Crystal, Space group, System, Theory, Remark, Result
WMoTe4, P-6m2, -, HSE06+D3, -, formation energy from the elements -0.21 eV atom⁻¹
BaLaCoNbO6, P1, -, r²SCAN+U, -, largest sphere-integrated spin magnetic moment 2.62 μB
HgPdP2O7, C2/c, -, r²SCAN shifted to the HSE06 gap, -, refractive index extrapolated to infinite wavelength 1.78; high-frequency relative permittivity 3.18; real part of the complex refractive index at 589 nm 1.81; double refraction at long wavelengths 0.072; double refraction for 589 nm light 0.079; Abbe value 35
MnAl2Te4, I-4, at 600 kelvin, r²SCAN+rVV10, -, frequency ω at which the normalized cumulative κ_L of 100 nm grains reaches 50% 38 cm-1; frequency ω at which the normalized cumulative κ_L of 100 nm grains reaches 90% 78 cm-1
Rh2CuAl, I4/mmm, on the lattice of Pt2CuAl, OFR2, -, average DOS within approximately ±0.2 eV of the Fermi level 1.050 states/eV per atom; average v_F 3.444 10⁵ m/s
CaLa2Pd4Sb3, P-4m2, -, DFT-r2SCAN, -, density of states at the Fermi level 0.33 per eV per atom
C4H12N2NiO6S2, P2_1/c, -, r²SCAN+rVV10, -, "√⟨u_a²⟩ of Ni at 298 K 0.100 angstrom; RMS atomic displacement (Ni, b axis, 298 K) 0.113 angstrom; √⟨u_c²⟩ of Ni at 298 K 0.109 angstrom; √⟨u_a²⟩ of C at 298 K 0.126 angstrom; RMS atomic displacement (C, b axis, 298 K) 0.117 angstrom; √⟨u_c²⟩ of C at 298 K 0.136 angstrom"
Zr4FeIr3, I4/mmm, -, DFT-r2SCAN, -, net magnetization 0.25 μ_B/atom
Mg2TeS, P3m1, -, DFT-HSE06, -, high-frequency relative permittivity 4.50; n 2.12; optical anisotropy Δn 0.014; electronic zero-frequency reflectivity R(0) 0.129; electronic dipole polarizability 14.2 Å³ per formula unit
ZnNiAl4O8, R3m, -, r²SCAN+U, -, Bader volume averaged over Zn sites 10.2 Å3; Bader volume averaged over Ni sites 10.5 Å3; Bader volume averaged over Al sites 3.2 Å3; Bader volume averaged over O sites 12.4 Å3
Na2PaNpO6, P2_1/c, -, DFT-r2SCAN, -, volume per atom 14.2 Å^3/atom
La2OSeF2, R-3m, "O vacancy, in the growth that favours it most", r²SCAN with HSE06 band edges, further charges may be stable, E_form at the VBM (q = +2) -3.73 eV; E_form at the VBM (q = +1) -1.72 eV; E_form at the VBM (q = 0) 1.28 eV; E_form at the VBM (q = -1) 4.32 eV; E_form at the VBM (q = -2) 7.80 eV
Ba5Hf2N6, P-1, -, DFT-r2SCAN, -, elastic modulus c44 29.0 GPa; elastic modulus c55 29.7 GPa; elastic modulus c66 23.8 GPa; elastic modulus c14 0.6 GPa; elastic modulus c15 5.3 GPa; elastic modulus c16 -3.1 GPa
Sc4CoNi3, P4/mmm, -, DFT-r2SCAN, -, volume per atom 15.6 Å^3/atom
Mg5Rh4Ir, P4/mmm, -, DFT-r2SCAN, -, Bader volume averaged over Mg sites 5.0 Å3; Bader volume averaged over Rh sites 24.2 Å3; Bader volume averaged over Ir sites 25.6 Å3
beta-TaON, -, native Ta interstitial, r²SCAN with HSE06 band edges, further charges may be stable, free-to-bound emission linewidth at room temperature (hole capture in charge state +3) 0.44 eV
Cu2ZnSiTe3S, Cm, "P dopant on a Si site, in the growth regime where the defect forms most readily", r²SCAN with HSE06 band edges, -, E_form at the VBM (q = +1) 1.34 eV; E_form at the VBM (q = 0) 1.83 eV; E_form at the VBM (q = -1) 2.59 eV
In2AlSb3, I-4m2, Mn dopant on an In site, r²SCAN+rVV10 with HSE06 band edges, -, number of unpaired electrons per defect of charge 0 4; number of unpaired electrons per defect of charge -1 5
Sr2CuGaO3S(001) surface, P4/nmm, "top layer O, then Sr, from the bulk band edges", DFT-HSE06, -, CBM depth below vacuum 1.30 eV
WRu6Al5, Cmmm, "(021) surface, ending in half a plane of Al over Ru, Al, Ru, Al, Ru and W", DFT-r2SCAN, -, direction-averaged surface stress (tensile positive) 2.6 N/m
GaSF, P3m1, -, r²SCAN+rVV10, -, hole eff. mass (ab plane) 2.1 mₑ; hole effective mass along [001] 1.7 mₑ
Nb5Ga4, P6_3/mcm, -, DFT-r2SCAN, -, formation energy from the elements -0.42 eV atom⁻¹
Ag2GaSnS4, I-4, -, DFT-r2SCAN, -, net magnetization 0.11 μ_B/atom
YZrAs, P4/nmm, -, DFT-r2SCAN, -, mean Bader charge on yttrium atoms 1.47 e; mean Bader charge on zirconium atoms 0.59 e; mean Bader charge on arsenic atoms -2.06 e